Computed values

O3-type sodium chromium disulfide; HSE06; Λ at κ_cum/κL = 0.5 (HSE06 phonon BTE, 300 K): 18.8 nm; four-phonon scattering rate normalized to the total rate for heat-carrying phonons at 300 K (BTE at the HSE06 level): 14.6 %